First-principles data

formula	symmetry	functional	result
tetragonal CaPdF<sub>4</sub>	I4/mcm	DFT (r2SCAN)	formation energy from the elements -2.8 eV per atom
rhombohedral BiCuHgS<sub>3</sub>	R3m	r2SCAN with spin-orbit coupling	proportion of conduction band edge spin polarization along one axis, r2SCAN meta-GGA 50 %; r2SCAN spin splitting at the conduction band minimum 116 meV; valence-band-edge spin splitting calculated with r²SCAN 47 meV; Rashba parameter at the conduction band minimum (r2SCAN) 2.22 eV Å; valley splitting energy at the top of the valence band with the r2SCAN meta-GGA 0.000 meV